Simulation summary

Compound & Symmetry & Method & Isotropic aggregate V$_{P}$ [km/s] & Isotropic aggregate V$_{S}$ [km/s] & Debye temperature (elastic) [K] \\
\hline
Zr$_{4}$Ir$_{7}$Ge$_{6}$ (zirconium iridium germanide) & #229 & PET-OMat-S (machine-learned potential) & 4.990 & 2.700 & 352.9 \\
CaSn$_{3}$ intermetallic & #221 & MACE-MPA-0 (machine-learned potential) & 3.296 & 1.714 & 189.9 \\
GaAl2As2Sb & Cm & DFT-PBEsol & 5.035 & 2.858 & 324.7 \\
CoPt$_{2}$Pd intermetallic & #123 & DFT-PBEsol & 4.839 & 2.520 & 349.4 \\